When ordered PdGe0.25Si0.75 (P21/m, #11) is calculated with TPSS, the conventional cell volume is 240.8 Å³ and the number of atoms in the cell is 16. When In2FeAlO6 (C2/m, #12) is calculated with SevenNet-0 (machine-learned potential), the conventional cell volume (20 atoms) is 230.4 Å³. When NiAs2 (Fm-3m, #225) is calculated with GGA-PBE, the cell volume V is 201.8 Å³, the number of formula units Z is 4 and the volume per atom is 16.82 Å³. We ran r²SCAN on Ca3PaHf3TaO14 (R-3m, #166) and found that its unit-cell volume (hexagonal axes) is 866.6 Å³ and its number of atoms in the cell is 66. When TiW4 (C2/m) is calculated with GGA-PBE, the volume of the conventional unit cell (10 atoms) is 160.8 Å³ and the volume per atom is 16.08 Å³. When Sc2InN3 (I4/mmm, #139) is calculated with DFT-LDA, the cell volume is 137.4 Å³ and the number of formula units Z is 2. We ran r²SCAN+U on CoSbF6 (P2) and found that its cell volume (Z = 2) is 189.0 Å³ and its volume per atom is 11.81 Å³. We ran HSE on BPO4 (C2221, #20) and found that its unit cell volume is 252.0 Å³, its number of formula units Z is 4 and its volume per atom is 10.50 Å³. When TiNb2Al9 (Fmmm, #69) is calculated with GGA-PBEsol, the volume of the conventional unit cell is 750.7 Å³, the number of atoms in the cell is 48 and the volume per atom is 15.64 Å³. When YInP2 (P3m1) is calculated with r²SCAN+rVV10, the unit-cell volume is 98.68 Å³ and the number of formula units Z is 1. We ran r²SCAN+SOC on A15 V3Au and found that its unit-cell volume is 113.0 Å³, its number of formula units Z is 2 and its volume per atom is 14.13 Å³. When Na3Sr2OsO6 (C2/m, #12) is calculated with r²SCAN, the conventional cell volume is 338.2 Å³, the number of atoms in the cell is 24 and the volume per atom is 14.09 Å³. We ran HSE on ScAl3N4 (P-43m, #215) and found that its conventional cell volume is 90.80 Å³ and its number of formula units Z is 1. We ran r²SCAN on MgMnSc4Te8 (F-43m, #216) and found that its unit cell volume (56 atoms) is 1756 Å³. When IrGe (Pnma, #62) is calculated with r²SCAN, the cell volume V is 125.0 Å³ and the number of formula units Z is 4. We ran GGA-PBEsol on Cs2AgAuBr5Cl (Fmm2, #42) and found that its conventional cell volume (40 atoms) is 1278 Å³. We ran r²SCAN on FeB-type TiSi (Pnma, #62) and found that its cell volume (8 atoms) is 117.9 Å³. When PbSi2O5 (Pmn21, #31) is calculated with GGA-PBE, the unit-cell volume (Z = 2) is 255.8 Å³. When LiSr2CuO4 (P4/mmm, #123) is calculated with HSEsol, the conventional cell volume (Z = 1) is 101.4 Å³ and the volume per atom is 12.68 Å³. When Hf2RhZn (P4/mmm, #123) is calculated with r²SCAN, the conventional cell volume (Z = 1) is 69.87 Å³ and the volume per atom is 17.47 Å³. When Al3O3N (R-3m, #166) is calculated with r²SCAN, the volume of the conventional unit cell (hexagonal axes, Z = 6) is 381.4 Å³ and the volume per atom is 9.080 Å³. We ran GGA-PBEsol on W2MoO9 (P-3m1, #164) and found that its cell volume is 164.9 Å³, its number of formula units Z is 1 and its volume per atom is 13.74 Å³. We ran GGA-PBE on TiCoGe (P-62m, #189) and found that its volume of the unit cell is 124.3 Å³, its number of atoms in the cell is 9 and its volume per atom is 13.81 Å³. We ran PBE+D3(BJ) on BiSb3I12 (R3) and found that its unit cell volume (hexagonal axes, Z = 3) is 1960 Å³ and its volume per atom is 40.82 Å³. When Pr2Cr3Mn9P7 (P-6, #174) is calculated with GGA-PBE, the unit cell volume is 284.1 Å³ and the number of formula units Z is 1. We ran r²SCAN on Sr2Pd2In (Immm, #71) and found that its cell volume V (Z = 2) is 258.1 Å³. When AlB3PAs3 (Pm, #6) is calculated with r²SCAN, the volume of the conventional unit cell (8 atoms) is 122.9 Å³. We ran HSE on CuAlI4 (I222, #23) and found that its volume of the unit cell (Z = 2) is 562.7 Å³. When double perovskite Cs2CuBiCl6 (Fm-3m) is calculated with r²SCAN, the unit cell volume is 1156 Å³, the number of atoms in the cell is 40 and the volume per atom is 28.89 Å³. We ran r²SCAN on CaBi2SnO8 (C2/m, #12) and found that its unit-cell volume (24 atoms) is 325.0 Å³. When Li3NdSe3 (R-3, #148) is calculated with r²SCAN, the cell volume V (hexagonal axes, Z = 6) is 980.7 Å³ and the volume per atom is 23.35 Å³. We ran PBE+D3(BJ) on ordered MoS1.25Te0.75 (Pm, #6) and found that its unit-cell volume is 238.0 Å³, its number of atoms in the cell is 12 and its volume per atom is 19.84 Å³.